DFT results

Q: What does RPBE give for BaCu2Sn2 in C2/m (compare: mixture)?
A: The volume in RPBE is 25.77 Å³ per atom and the formation energy in RPBE is -0.330 eV per atom.

Q: What does DFT-r2SCAN give for tetragonal barium dioxide in I4/mmm, no. 139 (+2.4% biaxial strain in the (001) plane, other dimensions held)?
A: The lowest optical phonon at the zone centre (negative if imaginary) is 129.9 cm⁻¹.

Task: estimate the DFT-r2SCAN result for C3 Hf1 Ti2 in P-3m1, no. 164.
Answer: bulk modulus 253 GPa

Q: What does r2SCAN+rVV10 give for P1 Sc1 Se4 Th2 in C2/c, no. 15?
A: The bulk modulus is 75 GPa.

Q: What does DFT-r2SCAN give for K2CoPd2S4 in Fmmm?
A: The energy of formation is -0.8 eV per atom.

Task: estimate the DFT-r2SCAN result for Ge1 Ru1 Ta1 in F-43m, no. 216.
Answer: net moment 0.0 μB per atom

Task: estimate the r2SCAN+rVV10 result for Ag2 Cs1 Se2 Tl1 in P2$_1$/m, no. 11.
Answer: density 7.00 g/cm³, energy above competing phases 24 meV/atom and cohesive energy 3.04 eV/atom

Task: estimate the DFT-r2SCAN result for ordered Ta$_{1.5}$Nb$_{0.5}$C in P3m1, no. 156.
Answer: density 13.15 g/cm³, mean distance to the nearest neighbour 2.190 Å, lattice constant a 3.116 Å, lattice constant c 9.906 Å and mean distance from the Nb site to its 3 nearest neighbours 2.200 Å

Task: estimate the DFT-r2SCAN result for Hg1 Tl1 Y1 in P-3m1, no. 164.
Answer: density 10.61 g/cm³, energy above competing phases 5 meV/atom, cohesive energy 2.65 eV/atom and states at Fermi level 0.17 per eV per atom

Q: What does DFT-PBE give for ZrNb3Ru4 in Im-3m?
A: The volume is 16 Å³ per atom.

Q: What does r2SCAN with independent particles and HSE06's gap, where absorption reaches 1 per μm give for N3 O2 Sc1 Ta2 in Cmcm, no. 63 (remark: by direct transitions alone, 0.08 eV above the indirect gap)?
A: The photon energy at which absorption reaches 1 per μm is 2.62 eV.

Task: estimate the r2SCAN+U result for Co1 O3 Rb2 in Cmcm, no. 63.
Answer: density 4.64 g/cm³ and energy above competing phases 45 meV/atom

Task: estimate the DFT-r2SCAN result for Li3RhIn2 in Cmmm.
Answer: net moment 0.0 μB per atom

Q: What does DFT-PBEsol give for Ba1 Cd2 Pb2 in I4/mmm, no. 139?
A: The lowest optical vibration at Γ is 34 cm⁻¹, the highest vibration at Γ, without the longitudinal shift is 160 cm⁻¹ and the frequency of Ba in step with its own copies is 58 cm⁻¹.

Task: estimate the PBEsol, quasi-harmonic to first order result for Y$_2$CH$_2$ in P-3m1, no. 164.
Answer: mean linear thermal expansion at 300 K by PBEsol 7.9 10⁻⁶/K, mean linear thermal expansion from 300 to 1000 K by PBEsol 10.8 10⁻⁶/K and mean Grüneisen parameter at 300 K by PBEsol 1.18

Q: What does DFT-r2SCAN give for LaCuBiSb in P4/nmm?
A: The energy of formation is -0.7 eV per atom.